At the PBE+D3 level, BiSbTe3 [R3m] shows a unit cell volume (hexagonal axes, 15 atoms) of 501.9 Å³. At the vdW-DF2 level, Pd3Si4 [R-3m] (remark: doubtful: it relaxed to a cell whose proportions differ from the given one's by over 8%) shows a unit cell volume (hexagonal axes) of 371.9 Å³, a number of formula units Z of 3 and a volume per atom of 17.71 Å³.